SevenNet-l3i5 (machine-learned potential) gives Ga2Ti2O7 (C2/m) a unit cell volume (Z = 2) of 272.7 Å³.